Calculated properties

Cl6CsNa2Ti [P1, #1] was studied in r²SCAN+U+rVV10, where its E_above_hull equals 73 meV atom⁻¹ and its D_calc equals 2.72 g/cm³.